Computed values

orthorhombic MnCoNi14 (space group Amm2, #38) (uniaxial strain ∥ [010]: -1.2%) was studied in PET-OMat-S (machine-learned potential), where its strain energy per atom equals 1.300 meV/atom and its σ_uniaxial (tensile > 0) equals -3.255 GPa.
cubic PuRu(110) surface (space group Pm-3m, #221) (film 4.7 angstroms in thickness) was studied in DFT-PBEsol (remark: doubtful), where its work function Φ equals 3.40 eV.
Within DFT-HSE06, tetragonal AuAgPb4 (space group P4/mmm, #123) is found to have a lowest q = 0 optical phonon frequency ν_opt (minus sign if imaginary) of 26.87 1/cm.
TiTaNbRu3 (space group P3m1) was studied in r2SCAN+SOC, where its average DOS within approximately ±0.2 eV of the Fermi level equals 1.147 states/eV per atom.
Rb3KCu2F9 (space group P-3m1) was studied in DFT-r2SCAN, where its E(VB) − E(VB−1) in the spin channel of the valence-band maximum equals 0.96 eV.
Within DFT-r2SCAN, tetragonal MgSnP2 (space group I-42d, #122) is found to have a magnetization M of 0.00 Bohr magnetons per atom.
Zr2Ni2InSb (space group Pm) was studied in DFT-r2SCAN, where its electron effective mass m_n* (density of states) equals 1.1 m0, its effective conduction band density of states (300 K) equals 3.1e+19 cm⁻³, its energy separation between the two lowest conduction bands equals 0.02 eV, its effective mass of holes equals 1.3 m0, its density of states effective mass of holes equals 2.0 m0 and its valence band effective density of states N_v at 300 K equals 7.3e+19 cm⁻³.
Within PET-MAD-S 1.6 (machine-learned potential), rhombohedral Hg4SrAs2 (space group R-3m, #166) (remark: without LO-TO splitting) is found to have a highest Γ-point phonon frequency of 126 1/cm.
Within DFT-r2SCAN, hexagonal Sc2Re3Al (space group P63/mmc, #194) is found to have an unscreened Drude ħω_p of 4.40 eV, a minimum Drude plasma frequency over polarization directions of 3.58 eV, a lowest plasmon energy of 19.48 eV, an α_s (opaque sample) of 42 %, a daylight transmittance of a 10 nm film of 15 % and an energy width ΔE of the hyperbolic window of 0.00 eV.
monoclinic K2TlMoCl8 (space group P2/m, #10) was studied in r2SCAN+U+rVV10, where its E(VB) − E(VB−1) in the spin channel of the valence-band maximum equals 0.00 eV.
Within MACE-MPA-0 (machine-learned potential), tetragonal UGeS (space group P4/nmm, #129) is found to have a B_0 of 86 GPa.
Within r2SCAN+rVV10, triclinic C6H12CoN8O8 (space group P-1, #2) is found to have an E above hull of 386 meV/atom, a cohesive energy E_c of 4.36 eV/atom and a calculated density of 1.84 g/cm³.